Calculated properties

Formula & Space group & System & Method & Remark & Result & experiment \\
\hline
bismuthyl fluoride & R3̄m & - & PBEsol & - & calculated minimum direct band gap 3.093 eV & BiOF (P4/nmm): band gap 3.64 eV \\
Ni(BF₄)F & C2/c & - & r²SCAN+U & - & magnetic moment per atom 0.00 μB/atom & - \\
Ba₂SrAl₆Si₂O₁₆ & C2 & - & HSE06 & - & calculated energy band gap 5.92 eV & - \\
PtSi(101) [Pnma]/CaAgP(101̄0) [P6̄2m] junction & - & - & r²SCAN+rVV10 & - & minimum interfacial distance 2.27 Å; interface dipole (ID) 1.42 eV & - \\
Pb₂Ge₃C & Cm & - & r²SCAN & without LO-TO splitting & highest-frequency Γ mode without LO–TO splitting 602 cm-1 & - \\
tetragonal perovskite strontium tin oxide & - & La on the Sr site & HSE06 & - & (+1/0) charge transition level above the VBM 3.47 eV; (+1/0) charge transition level below the CBM 0.01 eV & - \\
litharge (plumbous oxide) & - & (103) surface plane, terminated by Pb over O, from the bulk band edges & r²SCAN+rVV10 & - & valence band maximum below the vacuum level 4.72 eV & - \\
Sr₂Pd₄In₃Sn & P4̄m2 & - & r²SCAN & - & intraband plasma frequency 4.58 eV; rms Fermi velocity ⟨v_F²⟩^(1/2) 6.54 ×10⁵ m/s; bulk resistivity × electron mean free path 15.9 ×10⁻¹⁶ Ω m²; plasma frequency along the direction where it is lowest 3.28 eV; maximum plasma frequency 5.10 eV; figure of merit ρλ along the optimal transport axis 12.9 ×10⁻¹⁶ Ω m² & - \\
Au₂TiAl(111) slab & Fm3̄m & terminated by Al over Au and, on the other side, terminated by Au over Ti & r²SCAN & - & averaged surface energy E_surf 1.29 J m⁻²; mean tensile surface stress averaged over in-plane directions 2.7 N/m & - \\
SrHg₂O₂Cl₂ & P2₁/c & - & r²SCAN & - & average on-site force constant of Sr 79 N/m; average on-site force constant of Hg 191 N/m; average on-site force constant of O 168 N/m; average on-site force constant of Cl 45 N/m & - \\
Ag₂HgSnI₆ & P1 & - & r²SCAN+rVV10 & - & EFG tensor eigenvalue V_zz for Sn 1.93 ×10²¹ V/m²; quadrupole asymmetry parameter for tin 0.69 & - \\
Rh7In & Fm-3m & - & PET-OMat-S (machine-learned potential) & - & wavenumber of the lowest-lying optical phonon at the Brillouin zone centre (negative if imaginary) 93.57 cm-1 & - \\